| crystal | space group | theory | closest Nb–Nb contact distance [Å] | shortest Nb–Al distance [Å] | shortest Nb–Ir distance [Å] |
|---|---|---|---|---|---|
| Nb12IrAl3 | Pmmm, orthorhombic | r²SCAN | 2.47 | 2.86 | 2.86 |